Computed values

We ran HSE06 + spin-orbit coupling on mobile electrons in orthorhombic As and found that its Seebeck coefficient at 900 K and a carrier concentration of 1e+18 cm⁻³ is -123 uV/K, its Seebeck coefficient at 900 K and a carrier concentration of 1e+19 cm⁻³ is -246 uV/K, its Seebeck coefficient at 900 K and a carrier concentration of 1e+20 cm⁻³ is -190 uV/K and its Seebeck coefficient at 900 K and a carrier concentration of 1e+21 cm⁻³ is -96 uV/K. When PbCu2(SeO3)2Br2 (Cmcm) is calculated with r2SCAN+U, the shortest Se–O distance is 1.71 Å, the shortest Cu–O distance is 1.94 Å, the shortest Pb–O distance is 2.75 Å and the shortest Pb–Br distance is 3.06 Å. We ran r2SCAN+U on iron rhenium fluoride (FeReF6) (C2/m) and found that its m*_DOS (electrons) is 5.1 m0, its effective DOS N_c (T = 300 K) is 2.9e+20 per cm³, its ΔE to next CB (same spin) is 0.03 eV, its opposite-spin CB edge relative to the overall CB minimum is 0.92 eV, its m_h* is 7.4 m0 and its hole density-of-states effective mass is 5.5 m0. When C16H16CdN6O8 (P-1) is calculated with DFT-HSE06, the high-frequency dielectric constant ε_∞ is 2.83, the real part of the refractive index is 1.68, the Δn is 0.252, the reflectivity below the band gap is 0.065 and the electronic polarizability α_e is 38.8 Å³ per formula unit. We ran r2SCAN+U on LiFeSi2O6 (P21/c) and found that its C46 is -4.5 GPa. We ran DFT-r2SCAN on NdAgPb intermetallic (P63mc) and found that its electric field gradient V_zz at Ag is 2.32 ×10²¹ V/m², its asymmetry parameter η of the Ag EFG tensor is 0.00, its electric field gradient V_zz at Pb is 13.3 ×10²¹ V/m² and its asymmetry parameter η of the Pb EFG tensor is 0.00. We ran r2SCAN+U shifted to the HSE06 gap on manganese hafnium titanium oxide (Mn2HfTiO6) (R3) and found that its E_onset (direct absorption, α = 1/μm) is 3.67 eV, its calculated absorption edge offset above E_g is 0.10 eV, its E_onset (direct absorption, α = 10/μm) is 3.73 eV, its direct absorption coefficient at 589 nm is 0.00 per μm and its η_max of an ideal 0.5 μm thick solar cell (direct transitions only) is 0.6 %. When zinc beryllium selenide (ZnBeSe2) (Pmc21) is calculated with DFT-r2SCAN, the valence-band Fröhlich constant is 0.767, the binding energy of the hole polaron is 32 meV and the average LO phonon energy is 42 meV. When Rb3CeP2S8 (P21) is calculated with r2SCAN+rVV10, the number of electrons in occupied 4p states per Rb atom is 6.0, the VBM-referenced center of mass of the occupied Rb 4p partial DOS is -11.21 eV, the number of electrons in occupied 5d states per Ce atom is 1.7, the number of electrons in occupied 4f states per Ce atom is 1.2, the VBM-referenced center of mass of the occupied Ce 4f partial DOS is -0.23 eV and the number of electrons in occupied 3p states per P atom is 2.8. When palladium indium antimonide (Pd14InSb) (P4/mmm) is calculated with DFT-r2SCAN, the interband ε_2 averaged over 800–2500 nm is 48. When CdAl2S4 (P-42m) is calculated with DFT-HSE06, the crystallographic density D_x is 3.082 g cm⁻³, the average nearest-neighbour interatomic distance is 2.309 Å, the lattice parameter a is 5.204 Å, the unit-cell parameter c is 5.861 Å and the average Cd-site bond length (4 nearest neighbors) is 2.531 Å. Experiment gives CdAl2S4 (thiogallate, I-4) a density of 3.06 g/cm³. When K2Sr(SeO4)2 (R-3m) is calculated with r2SCAN shifted to the HSE06 gap, the long-wavelength limit of the optical refractive index n_∞ is 1.67, the high-frequency dielectric constant ε_∞ is 2.78, the real refractive index (589 nm) is 1.68, the long-wavelength refractive-index anisotropy is 0.003, the Δn at 589 nm is 0.004 and the reciprocal dispersive power is 61.